{"compound": "monoclinic CrPO₅", "space_group": "#9", "method": "r2SCAN+rVV10", "maximum local spin moment [Bohr magnetons]": 0.883}
{"compound": "trigonal In₉Zr₂", "space_group": "#164", "method": "DFT-r2SCAN", "Zr 4d projected DOS at the Fermi level (states/eV per Zr atom)": 0.84, "In 5s projected DOS at the Fermi level (states/eV per In atom)": 0.13, "In 5p projected DOS at the Fermi level (states/eV per In atom)": 0.25}
{"compound": "tetragonal BeCaSi₂S₆", "space_group": "#140", "method": "r2SCAN+rVV10", "magnetic moment per atom [μB/atom]": 0.00}
{"compound": "rhombohedral SrSn₂As₂(0001) on top of tetragonal TiAl₃(112)", "method": "r2SCAN+rVV10", "work per unit area to separate the interface into two free surfaces [J/m^2]": 1.05, "smallest cross-interface atomic separation [angstrom]": 2.73, "work function difference (SrSn₂As₂ minus TiAl₃) [eV]": -0.296}
{"compound": "rhombohedral Co₇TaTiHf₅CaSb₈", "space_group": "#160", "method": "DFT-r2SCAN", "heat of formation [eV atom⁻¹]": -0.66}
{"compound": "monoclinic RhSiSe₃Cl", "space_group": "#12", "method": "r2SCAN+rVV10", "crystallographic density Dx [g/cm3]": 4.71, "energy above the convex hull of competing phases [meV per atom]": 18, "cohesion energy [eV atom⁻¹]": 4.06}
{"compound": "CsCuIrBr6", "space_group": "C2", "method": "DFT-HSE06", "highest Cu on-site moment magnitude within atom-centered spheres [Bohr magnetons]": 0.60}
{"compound": "TiTaVRh", "space_group": "P4mm", "method": "DFT-r2SCAN", "DOS at the Fermi level (SOC included) [per eV per atom]": 0.54, "cohesive energy with SOC [eV atom⁻¹]": 5.93}
{"compound": "orthorhombic Mg₄CN₄ (001) surface", "space_group": "#62", "system": "outermost layer Mg, subsurface N, from the bulk band edges", "method": "DFT-r2SCAN", "surface electron affinity [eV]": 0.93}
{"compound": "MgCd3Te4", "space_group": "I-42m", "system": "Cd on Mg's site, in the growth that favours it most", "method": "r2SCAN+rVV10 with HSE06 band edges", "defect formation energy E^f for a mid-gap Fermi level [eV]": 0.00}
{"compound": "triclinic C₁₂H₁₀CoN₄O₆V₂", "space_group": "#2", "method": "r2SCAN+rVV10", "shear modulus [GPa]": 13.2, "modulus of elasticity [GPa]": 33.9, "Poisson coefficient": 0.28, "crystallographic density Dx [g/cm3]": 2.17, "modulus of hydrostatic compression [GPa]": 19.5, "A^U": 5.7}
{"compound": "RaSr2Se3", "space_group": "P-3m1", "system": "+2% biaxial strain in the (11-20) plane", "method": "DFT-PBEsol", "lowest optical phonon frequency at Γ (imaginary shown as negative) [cm-1]": 53.24, "average high-frequency dielectric constant": 5.385, "polarization-averaged long-wavelength refractive index": 2.321}
{"compound": "monoclinic NbInO₄", "space_group": "#15", "method": "DFT-PBEsol", "heat of formation [eV atom⁻¹]": -2.29}
{"compound": "rhombohedral Ga₂GeTe₄", "space_group": "#166", "method": "r2SCAN+rVV10", "interlayer slip barrier per unit area [meV Å⁻²]": 2.12, "sliding barrier ΔE_slide (larger value if there are two inequivalent gaps) [meV Å⁻²]": 2.12}
{"compound": "triclinic SrSi₇P₁₀", "space_group": "#1", "method": "DFT-r2SCAN", "heat of formation [eV atom⁻¹]": -0.34}
{"compound": "trigonal Al₂MoNb₃B₂", "space_group": "#156", "method": "DFT-r2SCAN", "density of states within about 0.2 eV of the Fermi energy [states/eV per atom]": 0.381}
{"compound": "tetragonal W₅Si₆ (105) surface", "space_group": "#139", "method": "DFT-r2SCAN", "workfunction [eV]": 4.93}
{"compound": "rhombohedral RuGaF₆", "space_group": "#148", "method": "DFT-r2SCAN", "vibrational contribution to the free energy at 50 K [meV per atom]": 57, "vibrational contribution to the free energy at 100 K [meV per atom]": 56, "vibrational contribution to the free energy at 200 K [meV per atom]": 46, "vibrational contribution to the free energy at 298 K [meV per atom]": 28, "vibrational contribution to the free energy at 600 K [meV per atom]": -66, "vibrational contribution to the free energy at 1000 K [meV per atom]": -246}
{"compound": "rhombohedral TiBaO₃", "space_group": "#160", "system": "Dy on the Ba site", "method": "DFT-HSE06", "remark": "further charges may be stable; 4f levels left out", "E(1+/0) - E_VBM [eV]": 3.65, "donor ionization energy (1+/0) [eV]": 0.55}
{"compound": "monoclinic SnZnLi₂S₂Se₂", "space_group": "#5", "method": "DFT-r2SCAN", "heat of formation [eV atom⁻¹]": -1.00}
{"compound": "SnPb3SSe3", "space_group": "R3m", "method": "DFT-HSE06", "theoretical Eg^dir [eV]": 0.355}
{"compound": "rhombohedral GaNi₈Ca₃", "space_group": "#160", "method": "DFT-r2SCAN", "logarithmic volume derivative of the magnetic moment": 7.00, "modulus of hydrostatic compression [GPa]": 111}
{"compound": "BaPtSn", "space_group": "P213", "method": "PBEsol + SOC", "electron–phonon coupling constant λ": 0.19, "relative contribution of the three lowest phonon branches to λ [%]": 17, "superconducting transition temperature [K]": 0.00, "anisotropic Tc [K]": 0.00, "renormalized Sommerfeld coefficient γ0(1 + λep) [mJ/(K² mol of formula units)]": 1.8, "N_↑(EF) + N_↓(EF) [per eV per atom]": 0.21}
{"compound": "CdI2-type VCl2", "space_group": "P-3m1", "system": "at 600 K", "method": "r2SCAN+U+rVV10", "third- to second-order force ratio F3/F2 in percent at classical thermal displacements": 29, "percentage contribution of four-phonon processes to the scattering of heat-carrying phonons": 27, "coherence contribution to lattice thermal conductivity in percent": 1}
{"compound": "tetragonal GeP", "space_group": "I4mm", "method": "DFT-r2SCAN", "stiffness matrix element C11 [GPa]": 238, "stiffness matrix element C12 [GPa]": 39.1, "stiffness matrix element C13 [GPa]": 16.7, "stiffness matrix element C33 [GPa]": 165, "stiffness matrix element C44 [GPa]": 31.4, "stiffness matrix element C66 [GPa]": 78.0}
{"compound": "tetragonal NbP(101) on top of monoclinic SrBi₂O₄(100)", "method": "r2SCAN+rVV10", "remark": "this method failed a lab check: work of separation", "work per unit area to separate the interface into two free surfaces [J/m^2]": 1.09}
{"compound": "monoclinic SmNd₂Na₃Te₆", "space_group": "#12", "method": "r2SCAN+rVV10", "heat of formation [eV atom⁻¹]": -1.58}
{"compound": "monoclinic CdAg₂Na₂Br₆", "space_group": "#12", "method": "r2SCAN+rVV10", "conduction-band effective mass [m_e]": 0.33}
{"compound": "LuScO2BrCl", "space_group": "Pmm2", "method": "DFT-r2SCAN", "remark": "doubtful", "hole effective mass mh* harmonically averaged over directions [m_e]": 1.015}
{"compound": "Zr6NbIr5", "space_group": "Cmmm", "system": "193Ir Mössbauer spectrum", "method": "DFT-r2SCAN", "mean isomer shift δ with respect to metallic iridium [mm/s]": 1.53}
{"compound": "trigonal GaIn₂P₂As (101̄0) surface", "space_group": "#164", "system": "9.9 Å thick film", "method": "DFT-PBEsol", "surface formation energy [J/m^2]": 0.39}
{"compound": "monoclinic ScBiSr₂O₆ (010) surface", "space_group": "#14", "method": "DFT-r2SCAN", "surface formation energy [J/m^2]": 1.29}